Computed values

compound & space group & system & functional & 50% thermal conductivity accumulation frequency at 100 nm grain size [1/cm] & 90% thermal conductivity accumulation frequency at 100 nm grain size [1/cm] \\
\hline
Na4BiPu3S8 & R-3m & at 300 K & DFT (r2SCAN) & 51 & 95 \\